1. Yb3S2F4 in I4/mmm: DFT-PBE volume of the conventional unit cell (Z = 2) 285.5 Å³
2. RhLiAgNaH6 in P3m1: PET-OMat-S (machine-learned potential) volume of the conventional unit cell 120.9 Å³, number of atoms in the cell 10, volume per atom 12.09 Å³
3. SnPd5 in C2/m: DFT-PBEsol volume of the conventional unit cell 183.3 Å³, number of formula units Z 2
4. AlNi2LiO4 in Cmmm: r2SCAN+U volume of the conventional unit cell (Z = 2) 139.0 Å³
5. Co2FeScC in P4/mmm: DFT-r2SCAN volume of the conventional unit cell (5 atoms) 55.28 Å³
6. rock-salt HfC in Fm-3m: PET-OMat-S (machine-learned potential) volume of the conventional unit cell 100.2 Å³, number of atoms in the cell 8
7. Sn2C in Fm-3m: PET-OMat-S (machine-learned potential) volume of the conventional unit cell (12 atoms) 256.2 Å³
8. VBiO2Se2 in P-6m2: PBE+D3(BJ) volume of the conventional unit cell (Z = 1) 99.05 Å³